Ir4 Sc1 Ti2 V2 Y1 in C222
functional: HSE06
cell volume: 359.4 Å³
number of atoms in the cell: 20
volume per atom: 17.97 Å³